First-principles data

monoclinic Zn₂HgMg₂Se₅ (Cm), Vac_{Zn}⁰ (site 1 of 2), relative to the pure elements, supercell of 30 atoms | PBEsol (remark: doubtful) | formation energy: 3.40 eV
monoclinic SnMnNa₂O₄ (P2/m), Vac_{O}⁰ (next to 1 Mn, 3 Na and 2 Sn), relative to the pure elements, supercell of 32 atoms | PBEsol | formation energy: 4.01 eV
monoclinic Ta₂Zn₃O₈ (C2/c), Vac_{Zn}⁰, in the zinc-rich limit, 4e position at fractional coordinates 0, 0.24, 0.25 | r2SCAN | formation energy: 6.67 eV
tetragonal Zn₂Pt₂La (P4/mmm), Znᵢ⁰, relative to the pure elements, supercell of 30 atoms | SOGGA (remark: doubtful: it includes the strain energy of another functional's geometry) | formation energy: 0.57 eV